Within r2SCAN meta-GGA, BeHg3Te4 (space group I-42m) is found to have a cell volume V (16 atoms) of 507.6 Å³.